{"compound": "PbNaK₂F₈", "space_group": "P2/m", "method": "DFT-r2SCAN", "density of states effective mass for electrons [m_e]": 11, "conduction-band effective DOS at 300 K [cm^-3]": 8.8e+20, "splitting between the lowest CB and the next like-spin CB [eV]": 1.71, "separation between the spin-up and spin-down conduction band minima [eV]": 1.70, "mh* [m_e]": 22, "effective hole mass for density of states calculations [m_e]": 12}
{"compound": "Cs2Cu2CrS4", "space_group": "P42/mcm", "method": "DFT-r2SCAN", "density of states effective mass for electrons [m_e]": 0.57, "conduction-band effective DOS at 300 K [cm^-3]": 1.1e+19, "splitting between the lowest CB and the next like-spin CB [eV]": 0.38, "separation between the spin-up and spin-down conduction band minima [eV]": 0.70, "mh* [m_e]": 1.2, "effective hole mass for density of states calculations [m_e]": 0.95}